Computed values

1. TaZrSTe3 in P3m1, #156: rev-vdW-DF2 volume of the conventional unit cell (6 atoms) 161.8 Å³
2. K3MoF6 in Fm-3m: DFT-r2SCAN volume of the conventional unit cell (40 atoms) 728.9 Å³